Calculated properties

Calculations on La$_{2}$SnSe$_{4}$ [C2/m, No. 12] with r2SCAN+rVV10 yield a bulk modulus divided by modulus of rigidity of 2.32, a compressional wave velocity of 3.44 km/s, a speed of sound (transverse waves) of 1.80 km/s, a v$_{m}$ of 2.01 km/s, a T$_{D}$ of 189 K and a κ$_{min}$ of 0.39 W m-1 K-1.
With DFT (r2SCAN), we obtain for Pd6Ga2Sb [P-62m] (remark: metallic, and in good metals electrons carry most of the heat) a bulk modulus divided by modulus of rigidity of 4.60, a compressional wave velocity of 4.15 km/s, a speed of sound (transverse waves) of 1.70 km/s, a v$_{m}$ of 1.93 km/s, a T$_{D}$ of 229 K and a κ$_{min}$ of 0.67 W m-1 K-1.
Calculations on Sr2ScAlSe5 [Cmc21] with r2SCAN+rVV10 yield a bulk modulus divided by modulus of rigidity of 1.76, a compressional wave velocity of 4.23 km/s, a speed of sound (transverse waves) of 2.41 km/s, a v$_{m}$ of 2.68 km/s, a T$_{D}$ of 270 K and a κ$_{min}$ of 0.58 W m-1 K-1.
Calculations on tetragonal CsAuCl$_{3}$ perovskite [I4/mmm, No. 139] with r2SCAN+rVV10 yield a bulk modulus divided by modulus of rigidity of 2.15, a compressional wave velocity of 2.57 km/s, a speed of sound (transverse waves) of 1.38 km/s, a v$_{m}$ of 1.54 km/s, a T$_{D}$ of 149 K and a κ$_{min}$ of 0.31 W m-1 K-1.
With DFT (r2SCAN), we obtain for SrAg5Al7 [Imm2] (remark: metallic, and in good metals electrons carry most of the heat) a bulk modulus divided by modulus of rigidity of 1.67, a compressional wave velocity of 5.21 km/s, a speed of sound (transverse waves) of 3.01 km/s, a v$_{m}$ of 3.34 km/s, a T$_{D}$ of 379 K and a κ$_{min}$ of 0.91 W m-1 K-1.
Calculations on half-Heusler TmPtSb with DFT (r2SCAN) yield a bulk modulus divided by modulus of rigidity of 2.01, a compressional wave velocity of 4.03 km/s, a speed of sound (transverse waves) of 2.20 km/s, a v$_{m}$ of 2.46 km/s, a T$_{D}$ of 257 K and a κ$_{min}$ of 0.58 W m-1 K-1.
Calculations on γ-Ag$_{9}$In$_{4}$ with DFT (r2SCAN) (remark: metallic, and in good metals electrons carry most of the heat) yield a bulk modulus divided by modulus of rigidity of 2.33, a compressional wave velocity of 3.79 km/s, a speed of sound (transverse waves) of 1.98 km/s, a v$_{m}$ of 2.22 km/s, a T$_{D}$ of 248 K and a κ$_{min}$ of 0.61 W m-1 K-1.
With DFT (r2SCAN), we obtain for La$_{4}$Pd$_{12}$Si [Im-3m, No. 229] (remark: metallic, and in good metals electrons carry most of the heat) a bulk modulus divided by modulus of rigidity of 4.79, a compressional wave velocity of 4.02 km/s, a speed of sound (transverse waves) of 1.63 km/s, a v$_{m}$ of 1.84 km/s, a T$_{D}$ of 207 K and a κ$_{min}$ of 0.58 W m-1 K-1.
Calculations on CaYPdZn [Amm2, No. 38] with DFT (r2SCAN) (remark: metallic, and in good metals electrons carry most of the heat) yield a bulk modulus divided by modulus of rigidity of 2.91, a compressional wave velocity of 3.98 km/s, a speed of sound (transverse waves) of 1.93 km/s, a v$_{m}$ of 2.17 km/s, a T$_{D}$ of 225 K and a κ$_{min}$ of 0.53 W m-1 K-1.
With DFT (r2SCAN), we obtain for TlSnF$_{7}$ [P2$_{1}$/c, No. 14] a bulk modulus divided by modulus of rigidity of 1.57, a compressional wave velocity of 3.94 km/s, a speed of sound (transverse waves) of 2.31 km/s, a v$_{m}$ of 2.57 km/s, a T$_{D}$ of 317 K and a κ$_{min}$ of 0.82 W m-1 K-1.
With DFT (r2SCAN), we obtain for Ni$_{20}$Sn$_{3}$B$_{6}$ [Fm-3m, No. 225] (remark: metallic, and in good metals electrons carry most of the heat) a bulk modulus divided by modulus of rigidity of 2.81, a compressional wave velocity of 6.16 km/s, a speed of sound (transverse waves) of 3.02 km/s, a v$_{m}$ of 3.40 km/s, a T$_{D}$ of 466 K and a κ$_{min}$ of 1.4 W m-1 K-1.
With DFT (r2SCAN), we obtain for BaCa$_{6}$V$_{4}$O$_{17}$ [R-3m, No. 166] a bulk modulus divided by modulus of rigidity of 2.35, a compressional wave velocity of 6.30 km/s, a speed of sound (transverse waves) of 3.28 km/s, a v$_{m}$ of 3.67 km/s, a T$_{D}$ of 452 K and a κ$_{min}$ of 1.2 W m-1 K-1.
With r2SCAN+U, we obtain for LiVSi$_{2}$O$_{6}$ pyroxene a bulk modulus divided by modulus of rigidity of 1.82, a compressional wave velocity of 8.29 km/s, a speed of sound (transverse waves) of 4.67 km/s, a v$_{m}$ of 5.19 km/s, a T$_{D}$ of 708 K and a κ$_{min}$ of 2.1 W m-1 K-1.
Calculations on Mg$_{2}$RuB$_{6}$ [Pbam, No. 55] with DFT (r2SCAN) (remark: metallic, and in good metals electrons carry most of the heat) yield a bulk modulus divided by modulus of rigidity of 1.45, a compressional wave velocity of 9.44 km/s, a speed of sound (transverse waves) of 5.66 km/s, a v$_{m}$ of 6.27 km/s, a T$_{D}$ of 886 K and a κ$_{min}$ of 2.6 W m-1 K-1.
Calculations on AgPdTe$_{2}$ [Pmma, No. 51] with DFT (r2SCAN) (remark: metallic, and in good metals electrons carry most of the heat) yield a bulk modulus divided by modulus of rigidity of 4.65, a compressional wave velocity of 3.50 km/s, a speed of sound (transverse waves) of 1.43 km/s, a v$_{m}$ of 1.62 km/s, a T$_{D}$ of 169 K and a κ$_{min}$ of 0.43 W m-1 K-1.
Calculations on La$_{2}$Pd$_{4}$GeP$_{3}$ [P4mm, No. 99] with DFT (r2SCAN) (remark: metallic, and in good metals electrons carry most of the heat) yield a bulk modulus divided by modulus of rigidity of 2.29, a compressional wave velocity of 5.01 km/s, a speed of sound (transverse waves) of 2.63 km/s, a v$_{m}$ of 2.94 km/s, a T$_{D}$ of 334 K and a κ$_{min}$ of 0.83 W m-1 K-1.